Simulation summary

Within r2SCAN meta-GGA, Sr2MgN6C6O6 (#148) is found to have a unit cell volume (hexagonal axes) of 668.4 Å³, a number of formula units Z of 3 and a volume per atom of 10.61 Å³.
CdMg5Te6 (#156) was studied in HSEsol, where its volume of the conventional unit cell (12 atoms) equals 397.9 Å³ and its volume per atom equals 33.16 Å³.
Within r2SCAN meta-GGA, Sc5Ru4Cd (#123) is found to have a volume of the unit cell of 174.4 Å³ and a number of atoms in the cell of 10.
Within PET-OMat-S (machine-learned potential), TaNi3Pd3Al (#42) is found to have a volume of the conventional unit cell (64 atoms) of 868.9 Å³.
HgTa2O6 (Fm-3m) was studied in r2SCAN meta-GGA, where its volume of the unit cell equals 488.5 Å³ and its number of formula units Z equals 4.
BaNiS3 (#194) was studied in r2SCAN meta-GGA, where its unit cell volume equals 217.0 Å³ and its number of formula units Z equals 2.
Ba9BiAs2O3 (#164) was studied in DFT (PBEsol), where its conventional cell volume equals 440.4 Å³ and its number of formula units Z equals 1.
Within r2SCAN+D3(BJ)-ATM, C13H16Ru (#2) (remark: doubtful: the cell isn't fully relaxed) is found to have a volume of the unit cell of 504.8 Å³ and a number of formula units Z of 2.
Within r2SCAN+rVV10, NbF (#12) is found to have a cell volume V (8 atoms) of 110.4 Å³.
WAl (#187) was studied in DFT (PBEsol), where its unit cell volume (2 atoms) equals 30.51 Å³.
Within DFT (PBE), HgPtF6 (#166) is found to have a unit cell volume (hexagonal axes) of 427.0 Å³, a number of atoms in the cell of 24 and a volume per atom of 17.79 Å³.
Within r2SCAN meta-GGA, Sc4Pt5Si3 (Pm) is found to have a cell volume V (Z = 1) of 203.2 Å³.
BaCu2S2 (#14) was studied in r2SCAN meta-GGA, where its cell volume V equals 223.4 Å³, its number of atoms in the cell equals 10 and its volume per atom equals 22.34 Å³.
FeCoPtNi (#47) was studied in PET-OMat-S (machine-learned potential), where its cell volume equals 49.57 Å³ and its number of atoms in the cell equals 4.
HfV2H4 (#88) was studied in r2SCAN meta-GGA, where its cell volume V equals 226.8 Å³, its number of formula units Z equals 4 and its volume per atom equals 8.100 Å³.
GeSn3TeSe3 (Amm2) was studied in PET-OMAD-S (machine-learned potential), where its volume of the unit cell equals 422.0 Å³, its number of formula units Z equals 2 and its volume per atom equals 26.38 Å³.